DFT results

indium antimonide (R3̄m, no. 166); r2SCAN; unit cell volume (hexagonal axes, Z = 3): 169.5 Å³
Cu₄Sc₃Ti (P4/mmm, no. 123); PBEsol; cell volume V (Z = 1): 127.0 Å³
Al2Ge2O7 (C2/m); HSE06; unit-cell volume: 213.6 Å³; number of formula units Z: 2
C₂Mn₂Sr (I4/mmm, no. 139); r2SCAN; unit-cell volume (Z = 2): 134.5 Å³